Computed values

Experiment gives unstrained SnO2 (rutile, P42/mnm) a band gap of 3.7 eV. We ran PW91+SOC on cassiterite (tin dioxide) (biaxially strained by +4.5% in the (001) plane) and found that its theoretical smallest direct gap is 0.657 eV.